First-principles data

At the r²SCAN level, Zr3Pt12Ga in P4/mmm shows a real part ε<sub>1</sub> of the complex permittivity for 633 nm light of 8.4 and an imaginary permittivity ε″ at 633 nm of 39.
According to r²SCAN, Mg3Ni4P4 in Immm has a real part ε<sub>1</sub> of the complex permittivity for 633 nm light of 7.3 and an imaginary permittivity ε″ at 633 nm of 16.